Simulation summary

Q: What does DFT-r2SCAN give for Sr2NiZn3Ge4 in P-4m2?
A: The L* is 75, the CIELAB red-green coordinate a* is 1, the color parameter b* is -4 and the CIE 1976 a,b chroma is 4.

Task: estimate the DFT-r2SCAN result for YAgP2 in P4/nmm.
Answer: L* 71, CIELAB red-green coordinate a* -3, color parameter b* 4 and CIE 1976 a,b chroma 6

Q: What does r2SCAN+rVV10 give for Y2BiAs in R-3m?
A: The L* is 65, the CIELAB red-green coordinate a* is 3, the color parameter b* is -4 and the CIE 1976 a,b chroma is 5.

Task: estimate the DFT-r2SCAN result for Mg2Pd3Ga2 in C2/m.
Answer: L* 84, CIELAB red-green coordinate a* 3, color parameter b* 11 and CIE 1976 a,b chroma 11

Q: What does DFT-r2SCAN give for Pd8ZnP2 in C2/m?
A: The L* is 79, the CIELAB red-green coordinate a* is 1, the color parameter b* is 2 and the CIE 1976 a,b chroma is 2.

Task: estimate the DFT-r2SCAN result for Ba2AuZn2 in C2/m.
Answer: L* 82, CIELAB red-green coordinate a* 0.00, color parameter b* 12 and CIE 1976 a,b chroma 12

Q: What does DFT-r2SCAN give for ErRh3Si2 in P6/mmm?
A: The L* is 84, the CIELAB red-green coordinate a* is -8, the color parameter b* is 19 and the CIE 1976 a,b chroma is 20.

Task: estimate the DFT-r2SCAN result for Sc3Pd2PtGa3 in P-62m.
Answer: L* 80, CIELAB red-green coordinate a* -5, color parameter b* 11 and CIE 1976 a,b chroma 12